Computed values

- monoclinic WTi2CoN5 (C2/m): DFT-r2SCAN (remark: the magnetic order is undecided) total spin moment per formula unit 0.65 μB
- cubic MnCo (Pm-3m): MS-B86bl total spin moment per formula unit 4.08 μB
- cubic CoNa2KF6 (Fm-3m): PBE+U (remark: another spin order may be lower) total spin moment per formula unit 4.0 μB
- orthorhombic Cr2Mg4O7 (Cmce): DFT-r2SCAN total spin moment per formula unit 0.00 μB